Simulation summary

[HSE06 with independent particles] Cu3 Te3 Y1 (space group R3̄): ε∞ (HSE06-IPA) = 9.81, linear absorption coefficient at a wavelength of 193 nm from HSE06 hybrid-functional bands = 116.00 per μm